We ran r2SCAN+rVV10 on BiOCl on InSe and found that its areal binding energy is 11.1 meV/Å², its d$_{int}$ is 3.42 Å and its interface dipole potential step is -0.0389 eV.
When a vertical W$_{0.5}$Mo$_{0.5}$Te$_2$/WS$_2$ heterostructure of monolayers is calculated with r2SCAN+rVV10, the areal binding energy is 17.53 meV/Å², the d$_{int}$ is 3.678 Å and the interface dipole potential step is -0.052 eV.
We ran r2SCAN+rVV10 on MoTeSe on ZrSSe and found that its areal binding energy is 15.57 meV/Å², its d$_{int}$ is 3.477 Å and its interface dipole potential step is -0.077 eV.
When a vertical MoTeS/HgI$_2$ heterostructure of monolayers is calculated with r2SCAN+rVV10, the areal binding energy is 11.71 meV/Å², the d$_{int}$ is 3.449 Å and the interface dipole potential step is 0.05 eV.
We ran r2SCAN+rVV10 on a vertical InSe/SnS heterostructure of monolayers and found that its areal binding energy is 15.2 meV/Å², its d$_{int}$ is 3.40 Å and its interface dipole potential step is 0.0309 eV.
We ran r2SCAN+rVV10 on a vertical Sb$_2$Te$_2$Se/MoS$_2$ heterostructure of monolayers and found that its areal binding energy is 16.04 meV/Å², its d$_{int}$ is 3.51 Å and its interface dipole potential step is -0.10 eV.
When BiI3 on In2Se3-down is calculated with r2SCAN+rVV10, the areal binding energy is 10.13 meV/Å², the d$_{int}$ is 3.653 Å and the interface dipole potential step is -0.02 eV.
When CaFI on ZrNBr is calculated with r2SCAN+rVV10, the areal binding energy is 11.2 meV/Å², the d$_{int}$ is 3.67 Å and the interface dipole potential step is 0.0353 eV.
We ran r2SCAN+rVV10 on a vertical HgI$_2$/antimonene heterostructure of monolayers and found that its areal binding energy is 9.56 meV/Å², its d$_{int}$ is 3.72 Å and its interface dipole potential step is 0.0987 eV.
We ran r2SCAN+rVV10 on In2Se3-tet on ZrSSe and found that its areal binding energy is 13.1 meV/Å², its d$_{int}$ is 3.45 Å and its interface dipole potential step is -0.116 eV.
When a vertical WSTe/PbI$_2$ heterostructure of monolayers is calculated with r2SCAN+rVV10, the areal binding energy is 12.15 meV/Å² and the d$_{int}$ is 3.853 Å.